## KFeF4 (Cmcm)
r²SCAN results
magnetic moment per formula unit: 0.00 μB

## VCl3 (vanadium(III) chloride) (R-3, rhombohedral)
r²SCAN+rVV10 results
total spin moment: 2.0 μB per formula unit